Calculated properties

- rocksalt magnesium selenide, lithium at an interstitial site (Li_i): r2SCAN with HSE06 band edges transition level ε(+1/0) measured from the VBM 2.64 eV, transition level ε(+1/0) measured down from the CBM 0.01 eV
- monoclinic indium gallium zinc oxide (space group P2/m), oxygen vacancy defect paired with aluminum incorporated on the zinc sublattice (VO–AlZn), alloy with ordered site occupancy: HSE06 transition level ε(+3/+1) measured from the VBM 2.31 eV, transition level ε(+3/+1) measured down from the CBM 0.67 eV